Calculated properties

TiNbCo$_{6}$ (Fm-3m, No. 225); vdW-DF2; unit cell volume (Z = 4) 398.5 Å³
BaZn3(NH2)3ClF4 (P1); HSE06; unit cell volume 241.7 Å³; number of formula units Z 1
Sc$_{4}$SeS$_{3}$ (Pm-3m, No. 221); r2SCAN; cell volume (8 atoms) 146.9 Å³; volume per atom 18.36 Å³
LiDyTe$_{2}$ (P-3m1, No. 164); r2SCAN+rVV10; cell volume 112.4 Å³; number of atoms in the cell 4; volume per atom 28.09 Å³